According to r²SCAN+rVV10, orthorhombic Ag3PSe4 (010) on tetragonal Nd2O2Te (101) has a separation work of 0.77 J/m2, a minimum interfacial distance of 2.25 Å and an interface dipole (ID) of 1.96 eV. At the r²SCAN+rVV10 level, rhombohedral CuCrO2 (01-12) on tetragonal CuGaSe2 (101) shows a separation work of 0.947 J/m2, a minimum interfacial distance of 1.97 Å and an interface dipole (ID) of -0.813 eV. At the r²SCAN+rVV10 level, Mo2C (110) covered by CuAu (101) shows an ideal work of separation (W_sep) of 3.23 J/m2, a work of adhesion Wad (at most 2γ_metal) of 2.81 J/m2, a Young contact angle θY of 0 ° and an equilibrium interfacial distance d0 of 1.83 Å. At the r²SCAN+rVV10 level, trigonal La2O3 (0001) on monoclinic ZnSiO3 (100) shows a separation work of 1.28 J/m2, a minimum interfacial distance of 1.86 Å and an interface dipole (ID) of -0.43 eV. According to r²SCAN+rVV10, tetragonal MoSi2 (001) on rhombohedral HgIn (11-20) has a separation work of 1.56 J/m2, a minimum interfacial distance of 2.58 Å and a contact potential across the interface of 0.596 eV. At the r²SCAN+rVV10 level, cubic TaC (100) on cubic YNiSb (100) (remark: this method failed a lab check: work of separation) shows a separation work of 1.98 J/m2. At the r²SCAN+rVV10 level, cubic Ir (110) on cubic Dy2O3 (110) (remark: this method failed a lab check: work of separation) shows a separation work of 2.47 J/m2. According to r²SCAN+rVV10, rhombohedral IrF3 (10-14) on cubic AlAs (110) has a separation work of 2.61 J/m2, a minimum interfacial distance of 1.77 Å and an interface dipole (ID) of 2.50 eV.